Task: estimate the r²SCAN result for VWCr2 (F-43m).
Answer: spin polarization at the Fermi level -1 %